First-principles data

r2SCAN+U run on lanthanum chromium borate [R32], at 600 kelvin finished: phonon frequency below which 50% of the heat is carried for a grain size of 100 nm = 107 cm^-1, phonon frequency below which 90% of the heat is carried for a grain size of 100 nm = 291 cm^-1
DFT-r2SCAN run on cadmium oxide [P63/mmc], at 300 kelvin finished: phonon frequency below which 50% of the heat is carried for a grain size of 100 nm = 70 cm^-1, phonon frequency below which 90% of the heat is carried for a grain size of 100 nm = 150 cm^-1
r2SCAN+rVV10 run on Pa2N3Cl [C2/m], at 300 kelvin finished: phonon frequency below which 50% of the heat is carried for a grain size of 100 nm = 66 cm^-1, phonon frequency below which 90% of the heat is carried for a grain size of 100 nm = 379 cm^-1
DFT-r2SCAN run on SrRh2(P2O7)2 [P-1], at 600 kelvin finished: phonon frequency below which 50% of the heat is carried for a grain size of 100 nm = 75 cm^-1, phonon frequency below which 90% of the heat is carried for a grain size of 100 nm = 393 cm^-1